First-principles data

Task: estimate the DFT-PBEsol result for ordered In0.75Ga0.25Sb (space group I-42m).
Answer: cell volume (32 atoms) 1057 Å³

Task: estimate the DFT-r2SCAN result for RuCuAl4 (space group R-3m).
Answer: unit cell volume (hexagonal axes) 293.2 Å³, number of atoms in the cell 18 and volume per atom 16.29 Å³

Q: What does DFT-r2SCAN give for Ge2Sn (space group I-4m2)?
A: The unit cell volume (Z = 4) is 321.2 Å³ and the volume per atom is 26.77 Å³.

Task: estimate the DFT-r2SCAN result for Al2GeTe (space group I-42d).
Answer: cell volume V 428.1 Å³ and number of formula units Z 4

Q: What does SevenNet-l3i5 (machine-learned potential) give for Sr2Pd3Ge (space group R-3m)?
A: The volume of the unit cell (hexagonal axes) is 376.1 Å³, the number of atoms in the cell is 18 and the volume per atom is 20.90 Å³.

Q: What does rev-vdW-DF2 give for NaSn2As2 (space group R-3m)?
A: The volume of the conventional unit cell (hexagonal axes, 15 atoms) is 392.3 Å³ and the volume per atom is 26.15 Å³.

Q: What does DFT-HSE06 give for MnIrPtAl (space group F-43m)?
A: The volume of the conventional unit cell is 227.5 Å³ and the number of atoms in the cell is 16.

Task: estimate the DFT-PBE result for NbMoN2 (space group Imm2).
Answer: unit cell volume 169.6 Å³ and number of formula units Z 4

Q: What does PET-OMat-S (machine-learned potential) give for Hg3STe2 (space group Imm2)?
A: The conventional cell volume (12 atoms) is 400.2 Å³.

Q: What does r²SCAN+rVV10 give for RbYSnCl6 (space group P312)?
A: The unit-cell volume is 299.3 Å³ and the number of atoms in the cell is 9.

Task: estimate the HISS result for delta-Al3Ni2 (space group P-3m1).
Answer: cell volume 66.75 Å³ and number of formula units Z 1

Q: What does DFT-HSE06 give for Mg2Er (space group Fd-3m) (remark: doubtful)?
A: The unit-cell volume (24 atoms) is 617.6 Å³ and the volume per atom is 25.74 Å³.